DFT results

* AsSe2 [C2]: r2SCAN net moment 0.00 μB/formula unit
* CrB-type HfAl [Cmcm]: r2SCAN net moment 0.00 μB/formula unit
* Hf4MnFe3 [P4/mmm]: r2SCAN net moment 0.36 μB/formula unit
* PtReSe4 [P3m1, trigonal]: PBEsol (remark: another spin order may be lower) net moment 0.91 μB/formula unit
* WCr47C48 [P-62m, hexagonal]: r2SCAN net moment 0.00 μB/formula unit
* Cu2Al2Te3S [C2, monoclinic]: r2SCAN net moment 0.00 μB/formula unit
* YPtSn [F-43m, cubic]: r2SCAN net moment 0.00 μB/formula unit
* double perovskite strontium copper tellurate: HSE06 (remark: other calculations of this phase find no net moment) net moment 1.0 μB/formula unit
* Hf5InB8Bi [P3m1, trigonal]: r2SCAN net moment 0.00 μB/formula unit
* FeNi2 [I4/mmm, tetragonal]: AM05 net moment 3.76 μB/formula unit
* RbGdS2 [R-3m]: r2SCAN+rVV10 net moment 0.00 μB/formula unit
* Fe3Co5Pd2 [P3m1, trigonal]: TPSS (remark: another spin order may be lower) net moment 17.07 μB/formula unit
* MnNiPdO6 [P312, trigonal]: optB86b-vdW+U (remark: another spin order may be lower) net moment 3.00 μB/formula unit
* VTaSe4 [P-6m2, hexagonal]: PBE+rVV10L (remark: another spin order may be lower) net moment 0.89 μB/formula unit
* In4AsP3 [P-43m]: r2SCAN+rVV10 net moment 0.00 μB/formula unit
* Cu4Mn3O8 [I4/mmm, tetragonal]: r2SCAN+U net moment 9.01 μB/formula unit
* SrYPd2 [P4/mmm, tetragonal]: LDA net moment 0.00 μB/formula unit
* Ti2CuPd5 [I4/mmm, tetragonal]: LDA (remark: other calculations of this phase find no net moment) net moment 0.84 μB/formula unit
* TlMo6Se6S2 [R-3, rhombohedral]: r2SCAN (remark: the magnetic order is undecided) net moment 0.78 μB/formula unit
* RhIrO4 [Cmmm, orthorhombic]: r2SCAN net moment 0.00 μB/formula unit
* VF4 [P21/c]: vdW-DF2 (remark: other calculations of this phase find no net moment) net moment 1.0 μB/formula unit
* C2Se2Cl4 [C2/m]: r2SCAN+D4 net moment 0.00 μB/formula unit
* Ba2UMnO6 [Fm-3m, cubic]: r2SCAN net moment 5.0 μB/formula unit
* TiFeRhAl [P42/mmc, tetragonal]: r2SCAN net moment 0.00 μB/formula unit
* quartz (silica) [P3221, trigonal]: r2SCAN+U net moment 0.00 μB/formula unit
* Hf2AuC [P4/nmm, tetragonal]: r2SCAN net moment 0.00 μB/formula unit
* Li2CuP [P63/mmc, hexagonal]: r2SCAN+rVV10 net moment 0.00 μB/formula unit
* CuO (cupric oxide) [P42/mmc, tetragonal]: r2SCAN net moment 0.00 μB/formula unit
* RuAg2CuO4 [P2/m, monoclinic]: PBEsol (remark: other calculations of this phase find no net moment) net moment 1.18 μB/formula unit
* Heusler Ni2NbGa: r2SCAN+rVV10 net moment 0.00 μB/formula unit
* MnBi2Te4 [R-3m, rhombohedral]: r2SCAN (remark: other calculations of this phase find no net moment) net moment 5.00 μB/formula unit
* NaMgZn2F8 [C2/m]: r2SCAN net moment 1.00 μB/formula unit